Calculated properties

| crystal | symmetry | functional | result |
|---|---|---|---|
| CdCl2-type manganese(II) chloride | - | GW (G0W0 from r2SCAN) | computed min. direct gap 6.13 eV; bandgap calculated with spin–orbit coupling (SOC) 5.99 eV; spectral weight of the quasiparticle peak at the VBM 0.78; quasiparticle weight at the conduction band minimum 0.77 |
| SrAgF4 | I41/a | hybrid DFT (HSE06) | computed min. direct gap 3.13 eV |
| Na2Mg5(PO4)4 | P-1 | hybrid DFT (HSE06) | computed min. direct gap 7.03 eV; bandgap calculated with spin–orbit coupling (SOC) 7.02 eV |
| ScHCl2 | P63/mmc | hybrid DFT (HSE06) | computed min. direct gap 4.19 eV; bandgap calculated with spin–orbit coupling (SOC) 4.17 eV |
| NaTiVF6 | C2/c | r2SCAN+U | computed min. direct gap 2.12 eV |
| Ca2La2O5 | C2/m | DFT (r2SCAN) | computed min. direct gap 3.96 eV |
| Li4BiScO6 | C2 | DFT (r2SCAN) | computed min. direct gap 2.80 eV; bandgap calculated with spin–orbit coupling (SOC) 2.70 eV |
| C14H13N3OS | P-1 | r2SCAN+rVV10 | computed min. direct gap 2.65 eV |